Simulation summary

R-3c RhF3(10-14) on F-43m GaAs(110) by r2SCAN+rVV10 => work of separation W_sep 1.97 J/m², minimum distance across the interface d_min 1.92 Å, interfacial dipole 3.38 eV
trigonal MgI2(0001) on a cubic Rb2Se(111) substrate by r2SCAN+rVV10 => work of separation W_sep 0.139 J/m², minimum distance across the interface d_min 3.63 Å, interfacial dipole 0.289 eV
Cmcm CaPtO3(011) on Pnnm PtO2(110) by r2SCAN+rVV10 => work of separation W_sep 2.14 J/m², minimum distance across the interface d_min 2.06 Å, interfacial dipole -1.42 eV
cubic YP(100) on a tetragonal AgInTe2(001) substrate by r2SCAN+rVV10 (remark: this method failed a lab check: work of separation) => work of separation W_sep 0.62 J/m²
Fd-3m LaRu2(100) on I4/mmm In(110) by r2SCAN+rVV10 => work of separation W_sep 2.46 J/m², minimum distance across the interface d_min 2.71 Å, work function difference (LaRu2 minus In) -0.29 eV
Ni(111) on top of MgTiO3(10−14) by r2SCAN+rVV10 (remark: this method failed a lab check: a work of adhesion's change between two substrates) => work of separation W_sep 1.24 J/m², adhesion work (no more than twice the surface energy of the metal) 1.24 J/m², contact angle θ 120 degrees
cubic BaTe(100) on a cubic ZnAl2S4(100) substrate by r2SCAN+rVV10 => work of separation W_sep 0.52 J/m², minimum distance across the interface d_min 2.72 Å, interfacial dipole -1.19 eV
I4/mmm In(110) on P63/m Nb3Se4(10-10) by r2SCAN+rVV10 => work of separation W_sep 1.24 J/m², minimum distance across the interface d_min 2.96 Å, work function difference (In minus Nb3Se4) 0.391 eV
trigonal Nd2O2Se(0001) on an InSe(0001) (P-6m2) substrate by r2SCAN+rVV10 => work of separation W_sep 0.45 J/m², minimum distance across the interface d_min 3.34 Å, interfacial dipole 0.20 eV
hexagonal V2AlC(0001) on a hexagonal WC(10-11) substrate, coincidence cell 2 by r2SCAN+rVV10 => work of separation W_sep 5.22 J/m², minimum distance across the interface d_min 2.24 Å, work function difference (V2AlC minus WC) 0.657 eV
cubic Ta(110) on a monoclinic TaAs2(20-1) substrate by r2SCAN+rVV10 => work of separation W_sep 4.66 J/m², minimum distance across the interface d_min 2.60 Å, work function difference (Ta minus TaAs2) -0.223 eV
Fm-3m LiBr(110) on P2/c GdTaO4(001) by r2SCAN+rVV10 => work of separation W_sep 0.702 J/m², minimum distance across the interface d_min 1.83 Å, interfacial dipole -0.498 eV
orthorhombic LaScO3(100) on a tetragonal CuInS2(110) substrate by r2SCAN+rVV10 => work of separation W_sep 1.08 J/m², minimum distance across the interface d_min 2.18 Å, interfacial dipole -0.70 eV
Ga(010) on B-ended TiB2(0001) (aluminium diboride structure) by r2SCAN+rVV10 => work of separation W_sep 2.97 J/m², contact angle θ 0 degrees, metal–substrate distance 1.97 Å
P63/mmc BN(0001) on P21/c As2Se3(010) by r2SCAN+rVV10 => work of separation W_sep 0.29 J/m², minimum distance across the interface d_min 3.21 Å, interfacial dipole -0.23 eV
Fm-3m Co(110) on P21/m Ir4Si5(100) by r2SCAN+rVV10 => work of separation W_sep 3.47 J/m², minimum distance across the interface d_min 2.23 Å, work function difference (Co minus Ir4Si5) -0.15 eV
tetragonal ZrH2(101) on a tetragonal ZnF2(101) substrate by r2SCAN+rVV10 (remark: this method failed a lab check: work of separation) => work of separation W_sep 1.22 J/m²
Rh(001) on top of CaWO4(001) by r2SCAN+rVV10 (remark: this method failed a lab check: a work of adhesion's change between two substrates) => work of separation W_sep 1.01 J/m², adhesion work (no more than twice the surface energy of the metal) 1.01 J/m², contact angle θ 132 degrees
C2/c Cu6Sn5(100) on P42/mnm RuIn3(101) by r2SCAN+rVV10 (remark: this method failed a lab check: work of separation) => work of separation W_sep 2.23 J/m²
Ag(001) on top of LaScO3(001) by r2SCAN+rVV10 (remark: this method failed a lab check: a work of adhesion's change between two substrates) => work of separation W_sep 0.98 J/m², adhesion work (no more than twice the surface energy of the metal) 0.98 J/m², contact angle θ 104 degrees
orthorhombic YF3(010) on a tetragonal ZnSnSb2(110) substrate by r2SCAN+rVV10 => work of separation W_sep 0.31 J/m², minimum distance across the interface d_min 2.53 Å, interfacial dipole 0.01 eV
W(110) on top of SnO2(100) by r2SCAN+rVV10 (remark: the interface didn't stay intact; this method failed its lab check) => work of separation W_sep 3.56 J/m², adhesion work (no more than twice the surface energy of the metal) 3.56 J/m², contact angle θ 95 degrees
orthorhombic SrCaSi(001) on an orthorhombic YCuS2(101) substrate by r2SCAN+rVV10 => work of separation W_sep 1.17 J/m², minimum distance across the interface d_min 2.27 Å, interfacial dipole -1.46 eV
cubic RbCl(100) on a monoclinic La2SiO5(010) substrate by r2SCAN+rVV10 => work of separation W_sep 0.720 J/m², minimum distance across the interface d_min 2.67 Å, interfacial dipole -1.15 eV